First-principles data

Calculations on Ti3PtSi4 [Pm] with MACE-MPA-0 (machine-learned potential) yield a unit-cell volume of 117.0 Å³ and a number of formula units Z of 1.
Calculations on ZnHg2BiI3 [Pm] with DFT-r2SCAN yield a unit cell volume of 286.0 Å³, a number of formula units Z of 1 and a volume per atom of 40.86 Å³.
With r2SCAN+rVV10, we obtain for trigonal LaO₁₂RbSi₂Te₂ [P312] a cell volume of 244.8 Å³ and a number of formula units Z of 1.
Calculations on tetragonal SnTa₂W [P4₂/mmc] with DFT-r2SCAN yield a unit cell volume of 142.3 Å³ and a number of atoms in the cell of 8.